Calculated properties

We ran PET-OMat-S+D3(BJ) (machine-learned potential) on NaBeAs [P63/mmc] and found that its cell volume is 107.6 Å³ and its number of formula units Z is 2. We ran r²SCAN on SnVS₂ [#166] and found that its volume of the unit cell (hexagonal axes) is 247.7 Å³ and its number of atoms in the cell is 12. We ran GGA-PBE on SrRuS3 [Pm-3m] and found that its unit cell volume (5 atoms) is 107.2 Å³. When YScSe₃ [#62] is calculated with r²SCAN, the cell volume (20 atoms) is 486.0 Å³. When Ti₄Ru₅Sb₂ [#156] is calculated with r²SCAN, the conventional cell volume is 175.7 Å³ and the number of atoms in the cell is 11. We ran r²SCAN+rVV10 on thallium antimony telluride [#166] and found that its conventional cell volume (hexagonal axes, 12 atoms) is 399.5 Å³. We ran PET-MAD-S 1.6 (machine-learned potential) on B₂S₂Te [#109] and found that its unit cell volume (Z = 4) is 340.3 Å³. When sodium germanate [#36] is calculated with r²SCAN, the unit-cell volume (Z = 4) is 328.6 Å³. We ran r²SCAN+rVV10 on Rb2PdI2Br2 [Pmm2] and found that its volume of the conventional unit cell (7 atoms) is 278.4 Å³ and its volume per atom is 39.77 Å³. We ran GGA-PBEsol on ordered Ca₀.₅Sr₀.₅O₂ [#97] and found that its conventional cell volume is 148.4 Å³, its number of atoms in the cell is 12 and its volume per atom is 12.37 Å³. When HfTa2Nb2C5 [Imm2] is calculated with r²SCAN, the unit cell volume is 228.2 Å³ and the number of formula units Z is 2. We ran r²SCAN on TaV₅C₃ [#12] and found that its unit-cell volume is 416.9 Å³ and its number of atoms in the cell is 36. When Mg2CdTe3 [Cmc21] is calculated with r²SCAN+D3(BJ)-ATM, the unit cell volume (Z = 4) is 810.8 Å³. When Pb₇S₆Te [#166] is calculated with r²SCAN, the conventional cell volume (hexagonal axes) is 1164 Å³, the number of atoms in the cell is 42 and the volume per atom is 27.71 Å³. We ran r²SCAN on BeB₂C₄ [#8] and found that its unit cell volume (Z = 2) is 113.7 Å³ and its volume per atom is 8.120 Å³. When VGe₂Sb [#160] is calculated with MACE-MPA-0 (machine-learned potential), the cell volume V (hexagonal axes) is 237.1 Å³ and the number of atoms in the cell is 12. We ran r²SCAN on LiPbF₃ [#221] and found that its conventional cell volume (5 atoms) is 57.80 Å³ and its volume per atom is 11.56 Å³. We ran r²SCAN on BaCaSnSb₂ [#36] and found that its unit cell volume is 717.6 Å³ and its number of atoms in the cell is 20. When CeMoN₃ [#62] is calculated with r²SCAN, the volume of the unit cell is 241.4 Å³ and the number of formula units Z is 4. When Fe₂Mn [#12] is calculated with MEAM (force field), the volume of the conventional unit cell (6 atoms) is 72.03 Å³ and the volume per atom is 12.00 Å³. When Ba2CaMgCd2N2As2 [Cm] is calculated with GGA-PBEsol, the unit cell volume (Z = 2) is 428.2 Å³. When Cs₃SbTe₃ [#160] is calculated with MACE-MPA-0+D3(BJ) (machine-learned potential), the unit cell volume (hexagonal axes, 21 atoms) is 966.2 Å³ and the volume per atom is 46.01 Å³. When CdHg₅Te₆ [#5] is calculated with PET-OMat-S (machine-learned potential), the cell volume V (24 atoms) is 805.8 Å³. When Na₃AlBr₆ [#36] is calculated with r²SCAN+rVV10, the unit-cell volume is 1204 Å³ and the number of atoms in the cell is 40.